DFT results

cubic lithium tetracyanoborate (LiBC4N4) in #215, (110) surface by r2SCAN meta-GGA → surface energy 0.24 J/m²